- Au₂MoS₄ (P2₁/m): r²SCAN+rVV10 conventional cell volume (28 atoms) 577.9 Å³, volume per atom 20.64 Å³
- Ru₄GeSi₃ (R3): DFT (PBE) unit cell volume (hexagonal axes) 327.1 Å³, number of formula units Z 3
- PdSi₂ (Pnnm): PET-MAD-S 1.6 (machine-learned potential) volume of the unit cell 94.81 Å³, number of formula units Z 2
- VCoSi (Pnma): r2SCAN meta-GGA volume of the conventional unit cell 142.9 Å³, number of formula units Z 4
- AlSnS₂ (R-3m): MACE-MPA-0 (machine-learned potential) unit-cell volume (hexagonal axes, Z = 3) 257.3 Å³
- Ba3Pd2 (R-3): r2SCAN meta-GGA volume of the conventional unit cell (hexagonal axes, Z = 9) 1608 Å³
- InAlAsSb (R3m): SevenNet-0 (machine-learned potential) unit cell volume (hexagonal axes) 352.8 Å³, number of formula units Z 3, volume per atom 29.40 Å³
- Sc4GaN5 (Immm): r2SCAN meta-GGA conventional cell volume 220.4 Å³, number of formula units Z 2
- Sn₂AsI (R-3m): r2SCAN meta-GGA unit cell volume (hexagonal axes, 12 atoms) 371.8 Å³
- ZrGeSb (P4/nmm): PET-OMAD-S (machine-learned potential) unit-cell volume 123.3 Å³, number of formula units Z 2
- PtNi2Si3 (P-4m2): DFT-LDA unit cell volume (6 atoms) 79.83 Å³
- Ti₃Ni₄Ge₂Si₂ (Immm): SevenNet-l3i5 (machine-learned potential) unit cell volume 297.2 Å³, number of atoms in the cell 22